DFT results

r2SCAN+rVV10 with HSE06 band edges gives the CsAgO(110)/cubic PbTiO₃(110) heterointerface a valence band offset E_v(CsAgO) − E_v(PbTiO₃) of 0.522 eV and a conduction band offset E_c(CsAgO) − E_c(PbTiO₃) of 0.548 eV.
r2SCAN+rVV10 with HSE06 band edges predicts that Pbcm CaNb2O4(010) on P-3m1 TiS2(0001) has a valence band offset E_v(CaNb₂O₄) − E_v(TiS₂) of 0.165 eV and a conduction band offset E_c(CaNb₂O₄) − E_c(TiS₂) of 1.64 eV.
r2SCAN+rVV10 with HSE06 band edges predicts that the ZnWO₄(110)/InBO₃(101̄4) heterointerface has a valence band offset E_v(ZnWO₄) − E_v(InBO₃) of 0.71 eV and a conduction band offset E_c(ZnWO₄) − E_c(InBO₃) of 0.29 eV.
r2SCAN+rVV10 with HSE06 band edges gives the Cs₂O(0001)/hexagonal CdSe(101̄0) heterointerface a valence band offset E_v(Cs₂O) − E_v(CdSe) of 1.33 eV and a conduction band offset E_c(Cs₂O) − E_c(CdSe) of 2.14 eV.
r2SCAN+rVV10 with HSE06 band edges gives the Sr₂TiO₄(001)/K₂HgO₂(001) heterointerface a valence band offset E_v(Sr₂TiO₄) − E_v(K₂HgO₂) of 1.01 eV and a conduction band offset E_c(Sr₂TiO₄) − E_c(K₂HgO₂) of 1.25 eV.
r2SCAN+rVV10 with HSE06 band edges gives the Cu₂O(110)/La₂Hf₂O₇(110) heterointerface a valence band offset E_v(Cu₂O) − E_v(La₂Hf₂O₇) of 2.84 eV and a conduction band offset E_c(Cu₂O) − E_c(La₂Hf₂O₇) of -1.11 eV.
r2SCAN+rVV10 with dielectric-dependent hybrid r2SCAN band edges gives F-43m AlP(110) on I-42d CuGaS2(110) a valence band offset E_v(AlP) − E_v(CuGaS₂) of -0.25 eV.
r2SCAN+rVV10 with HSE06 band edges predicts that P-4m2 Ga2AsP(100) [zincblende (110)] on Fm-3m PbS(100) has a valence band offset E_v(Ga₂AsP) − E_v(PbS) of 0.0851 eV and a conduction band offset E_c(Ga₂AsP) − E_c(PbS) of 1.40 eV.
HSE06 predicts that the ZnSnAs₂(110)/CuBr(110) heterointerface (remark: not checked against measurements) has a valence band offset E_v(ZnSnAs₂) − E_v(CuBr) of 0.48 eV and a conduction band offset E_c(ZnSnAs₂) − E_c(CuBr) of -1.04 eV.
r2SCAN+rVV10 with HSE06 band edges gives Pbca ZnSb(100) on Fd-3m Si(110), fit 2 a valence band offset E_v(ZnSb) − E_v(Si) of 0.270 eV and a conduction band offset E_c(ZnSb) − E_c(Si) of -0.182 eV.
r2SCAN+rVV10 with HSE06 band edges predicts that the LiF(100)/ZnSe(100) heterointerface has a valence band offset E_v(LiF) − E_v(ZnSe) of -4.83 eV and a conduction band offset E_c(LiF) − E_c(ZnSe) of 4.67 eV.
r2SCAN+rVV10 with HSE06 band edges predicts that P-3m1 Er2O2Se(0001) on P63/mmc WSe2(0001), fit 2 (remark: 4f levels left out) has a valence band offset E_v(Er₂O₂Se) − E_v(WSe₂) of 0.382 eV and a conduction band offset E_c(Er₂O₂Se) − E_c(WSe₂) of 1.94 eV.
r2SCAN+rVV10 with HSE06 band edges predicts that the LaN(100)/Cu₂ZnSnS₄(001) heterointerface, lattice match 2 has a valence band offset E_v(LaN) − E_v(Cu₂ZnSnS₄) of -0.0224 eV and a conduction band offset E_c(LaN) − E_c(Cu₂ZnSnS₄) of -0.710 eV.
r2SCAN+rVV10 with HSE06 band edges gives the PbF₂(110)/As₂S₃(010) heterointerface a valence band offset E_v(PbF₂) − E_v(As₂S₃) of -1.10 eV and a conduction band offset E_c(PbF₂) − E_c(As₂S₃) of 1.63 eV.
HSE06 gives the cubic CdSe(100)/CdSnAs₂(100) heterointerface, lattice match 3 (remark: not checked against measurements) a valence band offset E_v(CdSe) − E_v(CdSnAs₂) of -1.28 eV and a conduction band offset E_c(CdSe) − E_c(CdSnAs₂) of -0.08 eV.
r2SCAN+rVV10 with HSE06 band edges predicts that the t-ZrO₂(100)/cubic CdSe(110) heterointerface has a valence band offset E_v(ZrO₂) − E_v(CdSe) of -2.57 eV and a conduction band offset E_c(ZrO₂) − E_c(CdSe) of 1.73 eV.
r2SCAN+rVV10 with HSE06 band edges predicts that the SmSF(001)/AlInAs₂(001) [zincblende (100)] heterointerface (remark: 4f levels left out) has a valence band offset E_v(SmSF) − E_v(AlInAs₂) of -1.99 eV and a conduction band offset E_c(SmSF) − E_c(AlInAs₂) of -1.35 eV.
r2SCAN+rVV10 with HSE06 band edges predicts that the LaInO₃(110)/MoSe₂(0001) heterointerface has a valence band offset E_v(LaInO₃) − E_v(MoSe₂) of -0.830 eV and a conduction band offset E_c(LaInO₃) − E_c(MoSe₂) of 2.12 eV.
r2SCAN+rVV10 with HSE06 band edges predicts that the Ta₃N₅(001)/RbErS₂(0001) heterointerface (remark: 4f levels left out) has a valence band offset E_v(Ta₃N₅) − E_v(RbErS₂) of -1.93 eV and a conduction band offset E_c(Ta₃N₅) − E_c(RbErS₂) of -2.86 eV.
r2SCAN+rVV10 with HSE06 band edges predicts that the ZnSe(110)/RbLaO₂(101̄4) heterointerface has a valence band offset E_v(ZnSe) − E_v(RbLaO₂) of 0.0966 eV and a conduction band offset E_c(ZnSe) − E_c(RbLaO₂) of -2.31 eV.
r2SCAN+rVV10 with dielectric-dependent hybrid r2SCAN band edges predicts that the AgAlSe₂(110)/MgSiAs₂(110) heterointerface (remark: not checked against measurements) has a valence band offset E_v(AgAlSe₂) − E_v(MgSiAs₂) of -0.76 eV and a conduction band offset E_c(AgAlSe₂) − E_c(MgSiAs₂) of 0.05 eV.
r2SCAN+rVV10 with HSE06 band edges gives Fm-3m PbTe(111) on Pnma PbBr2(001) a valence band offset E_v(PbTe) − E_v(PbBr₂) of 2.80 eV and a conduction band offset E_c(PbTe) − E_c(PbBr₂) of -0.329 eV.
r2SCAN+rVV10 with HSE06 band edges gives the RbI(110)/cubic GaN(110) heterointerface a valence band offset E_v(RbI) − E_v(GaN) of -0.59 eV and a conduction band offset E_c(RbI) − E_c(GaN) of 1.02 eV.
r2SCAN+rVV10 with HSE06 band edges predicts that the HfS₂(0001)/HfSe₃(001) heterointerface has a valence band offset E_v(HfS₂) − E_v(HfSe₃) of -1.20 eV and a conduction band offset E_c(HfS₂) − E_c(HfSe₃) of -0.178 eV.
r2SCAN+rVV10 with HSE06 band edges predicts that Fm-3m CaSe(100) on F-43m AlSb(110) has a valence band offset E_v(CaSe) − E_v(AlSb) of -1.19 eV and a conduction band offset E_c(CaSe) − E_c(AlSb) of 0.10 eV.
r2SCAN+rVV10 with HSE06 band edges gives the CaS(100)/CaTe(100) heterointerface a valence band offset E_v(CaS) − E_v(CaTe) of -0.989 eV and a conduction band offset E_c(CaS) − E_c(CaTe) of 0.382 eV.
r2SCAN+rVV10 with HSE06 band edges predicts that Pnnm PtO2(010) on Fm-3m Cs2GeF6(110) has a valence band offset E_v(PtO₂) − E_v(Cs₂GeF₆) of 3.96 eV and a conduction band offset E_c(PtO₂) − E_c(Cs₂GeF₆) of -2.72 eV.
r2SCAN+rVV10 with HSE06 band edges predicts that the 4H SiC(112̄0)/InGaN₂(010) [wurtzite (10-10)] heterointerface has a valence band offset E_v(SiC) − E_v(InGaN₂) of -0.08 eV and a conduction band offset E_c(SiC) − E_c(InGaN₂) of 1.47 eV.
r2SCAN+rVV10 with HSE06 band edges gives the InGaAs₂(100) [zincblende (110)]/InP(110) heterointerface (remark: not checked against measurements) a valence band offset E_v(InGaAs₂) − E_v(InP) of 0.52 eV and a conduction band offset E_c(InGaAs₂) − E_c(InP) of -0.30 eV.
r2SCAN+rVV10 with HSE06 band edges predicts that Fm-3m LaN(100) on Fm-3m CaO(100) has a valence band offset E_v(LaN) − E_v(CaO) of 2.30 eV and a conduction band offset E_c(LaN) − E_c(CaO) of -2.37 eV.
r2SCAN+rVV10 with HSE06 band edges gives the Ba₃P₄(110)/TiO₂(110) (P4₂/mnm) heterointerface a valence band offset E_v(Ba₃P₄) − E_v(TiO₂) of 2.74 eV and a conduction band offset E_c(Ba₃P₄) − E_c(TiO₂) of 0.434 eV.
r2SCAN+rVV10 with HSE06 band edges gives the NaI(100)/Cu₃AsS₄(110) heterointerface a valence band offset E_v(NaI) − E_v(Cu₃AsS₄) of -0.981 eV and a conduction band offset E_c(NaI) − E_c(Cu₃AsS₄) of 2.52 eV.